Calculated properties

1. CuGaOSe (P3m1, trigonal), 7.5 GPa: r2SCAN lattice parameter along the a axis 3.534 Å, length of lattice vector c 5.795 Å, D_calc 6.045 g/cm3, mean nearest-neighbour (NN) spacing 1.997 Å, min. Se–1NN distance 2.313 Å, longest Se–neighbour distance in the first coordination sphere 2.381 Å
2. WSiO4 (I41md, tetragonal): r2SCAN lattice parameter along the a axis 6.111 Å, length of lattice vector c 6.044 Å, D_calc 8.120 g/cm3, mean nearest-neighbour (NN) spacing 1.786 Å, mean bond length at the W site for 6-fold coordination 2.021 Å
3. intermetallic PtPd3In4 (R-3m, rhombohedral): r2SCAN lattice parameter along the a axis 4.623 Å, length of lattice vector c 22.72 Å
4. A15 Nb3Bi, Al at the Bi position, 1 of 8 replaced: r2SCAN lattice parameter along the a axis 5.335 Å, avg. dopant–NN distance (12 neighbors) 2.906 Å, volumetric strain based on volume per atom -0.910 %
5. palladium silicide (Pd13Si2) (P-1, triclinic), As at the Si position, 1 of 4 replaced: r2SCAN lattice parameter along the a axis 5.024 Å, unit-cell parameter b 6.477 Å, length of lattice vector c 7.475 Å, avg. dopant–NN distance (7 neighbors) 2.485 Å, volumetric strain based on volume per atom 0.813 %
6. intermetallic Sr2AuCu (P21/m, monoclinic): r2SCAN lattice parameter along the a axis 6.181 Å, unit-cell parameter b 4.516 Å, length of lattice vector c 8.799 Å
7. hexagonal zirconium monoxide (P-62m, hexagonal), 5 GPa: r2SCAN lattice parameter along the a axis 5.244 Å, length of lattice vector c 3.174 Å, D_calc 7.068 g/cm3, mean nearest-neighbour (NN) spacing 2.172 Å, min. Zr–1NN distance 2.135 Å, longest Zr–neighbour distance in the first coordination sphere 2.246 Å
8. Mn2AsSb (P-6m2, hexagonal), Bi at the Sb position, 16.7% Bi doping: PBEsol lattice parameter along the a axis 3.741 Å, length of lattice vector c 5.616 Å, avg. dopant–NN distance (6 neighbors) 2.716 Å, volumetric strain based on volume per atom 1.197 %